[r2SCAN+rVV10] Ni₃Ge (100) on a PrOCl (001) substrate (remark: this method failed a lab check: work of separation): work of separation W_sep = 0.95 J/m²
[r2SCAN+rVV10] GdSb (100) on a ZrS₂ (0001) substrate (remark: this method failed a lab check: work of separation): work of separation W_sep = 0.53 J/m²
[r2SCAN+rVV10] In (101)/ζ-Fe2N-type V₂C (111) stack: work of separation W_sep = 2.38 J/m², work of adhesion (lesser of the work of separation and twice the metal surface energy) = 1.03 J/m², Young's contact angle = 0 degrees, interfacial separation = 1.69 Å
[r2SCAN+rVV10] Fddd TiSi2(111) on P21/c HfO2(11-1) (remark: this method failed a lab check: work of separation): work of separation W_sep = 0.90 J/m²
[r2SCAN+rVV10] Sc₂Se₃ (001) on a Dy₂O₃ (110) substrate: work of separation W_sep = 1.19 J/m², shortest nearest-neighbor distance across the interface = 1.98 Å, interfacial dipole energy = 1.87 eV
[r2SCAN+rVV10] NbSe₃ (001) on a SiO₂ (001) (I4̄2d) substrate (remark: this method failed a lab check: work of separation): work of separation W_sep = 0.944 J/m²
[r2SCAN+rVV10] monoclinic HfO₂ (111̄) on a Sr₃SiO₅ (101) substrate: work of separation W_sep = 2.14 J/m², shortest nearest-neighbor distance across the interface = 1.99 Å, interfacial dipole energy = 1.89 eV
[r2SCAN+rVV10] Ni (111) on a ScSb (100) substrate: work of separation W_sep = 2.60 J/m², shortest nearest-neighbor distance across the interface = 2.49 Å, contact potential difference V_CPD = 0.699 eV
[r2SCAN+rVV10] Zr (0001)/scheelite-type CaWO₄ (001) stack (remark: this method failed its lab check): work of separation W_sep = 1.74 J/m², work of adhesion (lesser of the work of separation and twice the metal surface energy) = 1.74 J/m², Young's contact angle = 96 degrees
[r2SCAN+rVV10] PdSb₂ (100) on a HfN (100) substrate: work of separation W_sep = 1.77 J/m², shortest nearest-neighbor distance across the interface = 2.88 Å, contact potential difference V_CPD = 2.58 eV
[r2SCAN+rVV10] ThS₂ (001) on a hexagonal MoTe₂ (0001) substrate: work of separation W_sep = 0.378 J/m², shortest nearest-neighbor distance across the interface = 3.32 Å, interfacial dipole energy = 1.13 eV
[r2SCAN+rVV10] TiN(001) on YB2(10−11) (aluminium diboride structure) (remark: this method failed its lab check): work of separation W_sep = 2.04 J/m², work of adhesion (lesser of the work of separation and twice the metal surface energy) = 2.04 J/m², Young's contact angle = 82 degrees
[r2SCAN+rVV10] LaSF (101) on a La₂O₂S (011̄1) substrate, lattice match 2: work of separation W_sep = 1.09 J/m², shortest nearest-neighbor distance across the interface = 2.40 Å, interfacial dipole energy = 1.11 eV
[r2SCAN+rVV10] Pm-3m LuMg(110) on Fm-3m CoSi2(110): work of separation W_sep = 3.90 J/m², shortest nearest-neighbor distance across the interface = 2.65 Å, contact potential difference V_CPD = -1.16 eV
[r2SCAN+rVV10] F-43m GaAs(110) on F-43m CdTe(110): work of separation W_sep = 0.40 J/m², shortest nearest-neighbor distance across the interface = 2.54 Å, interfacial dipole energy = 0.18 eV
[r2SCAN+rVV10] Ta₅Ge₃ (101) on an AgCoO₂ (0001) substrate (remark: this method failed a lab check: work of separation): work of separation W_sep = 3.31 J/m²
[r2SCAN+rVV10] Fm-3m TiC(100) on Fm-3m Pt(100): work of separation W_sep = 3.79 J/m², shortest nearest-neighbor distance across the interface = 2.07 Å, contact potential difference V_CPD = -1.18 eV
[r2SCAN+rVV10] ZrS₃ (001) on a rhombohedral InSe (0001) substrate: work of separation W_sep = 0.290 J/m², shortest nearest-neighbor distance across the interface = 3.64 Å, interfacial dipole energy = -0.0302 eV
[r2SCAN+rVV10] Pmc21 AlGaN2(010) [wurtzite (10-10)] on R-3c Al2O3(01-12): work of separation W_sep = 1.26 J/m², shortest nearest-neighbor distance across the interface = 1.92 Å, interfacial dipole energy = -0.0366 eV
[r2SCAN+rVV10] Zr₂Se (100) on a HoMg (110) substrate: work of separation W_sep = 1.95 J/m², shortest nearest-neighbor distance across the interface = 2.60 Å, contact potential difference V_CPD = 0.0708 eV
[r2SCAN+rVV10] F-43m CdSe(100) on R-3m LiRhO2(10-14): work of separation W_sep = 1.08 J/m², shortest nearest-neighbor distance across the interface = 2.34 Å, interfacial dipole energy = 0.280 eV
[r2SCAN+rVV10] Pm-3n W(110) on P42/mnm TaO2(100): work of separation W_sep = 2.82 J/m², shortest nearest-neighbor distance across the interface = 1.99 Å, contact potential difference V_CPD = -0.31 eV
[r2SCAN+rVV10] BaZrO₃ (110) on a MgSc₂S₄ (110) substrate: work of separation W_sep = 1.63 J/m², shortest nearest-neighbor distance across the interface = 1.99 Å, interfacial dipole energy = -1.27 eV
[r2SCAN+rVV10] tetragonal HfO₂ (100) on a LiI (110) substrate: work of separation W_sep = 0.987 J/m², shortest nearest-neighbor distance across the interface = 1.82 Å, interfacial dipole energy = -0.702 eV